Simulation summary

r2SCAN+U+rVV10 gives Fe(CO3)(O2) [P1] an elastic stiffness C24 of 2.1 GPa, an elastic stiffness C25 of 5.1 GPa, an elastic stiffness C26 of 10.8 GPa, an elastic stiffness C34 of 4.6 GPa, an elastic stiffness C35 of -1.4 GPa and an elastic stiffness C36 of 1.6 GPa.
r2SCAN meta-GGA gives SmCu2Ge2 [I4/mmm] an optical dielectric constant (real part, 633 nm) of -1.0 and an imaginary part of the relative permittivity at 633 nm of 16.
r2SCAN meta-GGA gives K3BrCl2(10-12) [P-3m1] a surface formation energy of 0.14 J m⁻².
r2SCAN+rVV10 gives a neutral P vacancy in Nb2PS10 [P2_12_12] (P-rich) (remark: ends as S on P's site beside a vacancy of S) a defect formation energy (no ionic relaxation) of 5.88 eV and a change in total magnetic moment of 1 Bohr magnetons.
r2SCAN+rVV10 gives potassium neodymium dysprosium telluride (K4NdDy3Te8) [R-3m] a minimum Dy–Te interatomic distance of 3.09 Å, a minimum Nd–Te interatomic distance of 3.16 Å and a minimum K–Te interatomic distance of 3.44 Å.
HSE06 hybrid DFT gives Ag2HgSiS4(0 1 0) [Pmn2_1] (Ag2S2-terminated, with SiS beneath, from the bulk band edges) a surface IP of 5.99 eV.
r2SCAN+U gives YCoF5 [C2/c] a first-order pressure coefficient of the electronic gap of -11.0 meV/GPa, a calculated derivative of the band gap with respect to ln V of 1.04 eV, a calculated V(∂Eg^dir/∂V) of 0.99 eV, a fractional change in magnetic moment per fractional change in volume of 0.02 and a bulk modulus of 95.1 GPa.
r2SCAN+D3 gives potassium indium selenide (KInSe2) [C2/c] a lattice parameter a of 11.453 Å, a b of 11.441 Å, a unit-cell edge length c of 15.578 Å and a lattice angle β of 100.78 degrees.
rMS-RPBEl gives Sc3TiPd4 [I4/mmm] (-2% biaxial strain in the (001) plane) a calculated E_gap of 0.00 eV.
r2SCAN+rVV10 gives cesium neodymium erbium selenide (Cs3Nd2ErSe6) [C2/m] (remark: 4f levels left out) an energy above the convex hull of 6 meV/atom and a density of 5.54 g cm⁻³.
HSE06 hybrid DFT gives YZnSn2 [P4/nmm] (-0.5% biaxial strain in the (001) plane) a near-Fermi-level density of states (DOS, window half-width ≈ 0.2 eV) of 0.362 states/eV per atom, a strain energy per atom of 0.455 meV/atom and a mean in-plane normal stress in the tension-positive convention of -0.551 GPa.
r2SCAN+U+rVV10 gives orthominasragrite (VO(SO4)·5H2O) a ΔE to next VB (same spin) of 0.00 eV and an E_VBM − E_VBM(opposite spin) of 1.13 eV.